First-principles data

formula  space group  method  remark  result  experiment
YMg3Ru  No. 11  DFT-r2SCAN  -  ΔE_hull 39 meV per atom; cohesive energy Ec 3.24 eV atom⁻¹; N(EF) 0.59 per eV per atom; unenhanced Sommerfeld coefficient γ 6.90 mJ/(mol K²); density 3.98 g/cm3  -
NiAs-type NiTe  P63/mmc  PET-OMAD-S (machine-learned potential)  -  third-law entropy at 298.15 K 78.38 J/(mol K)  standard entropy 80.1 J/(mol K) (298 K)
Pt7Zn12 with 5/24 substitution of Zn atoms by Bi  -  DFT-r2SCAN  it fails the test of stability  relative volume of formation -4.44 %; ΔfH -0.391 eV/atom; ΔE vs. competing phases 0.11 eV/atom  -
PtNi2Sn4  No. 166  PBEsol+DMFT  -  electronic specific-heat coefficient γ 6.160 mJ/(mol K²)  -